1. S1 Zr2 (space group No. 194): DFT (r2SCAN) energy of formation -1.23 eV/atom
2. Ca1 F6 Ge1 (space group No. 163): DFT (r2SCAN) energy of formation -3.30 eV/atom
3. Ag1 Lu2 Pd1 (space group No. 123): BEEF-vdW energy of formation -0.58 eV/atom
4. UHfS4 (space group Imma): r²SCAN+rVV10 energy of formation -1.73 eV/atom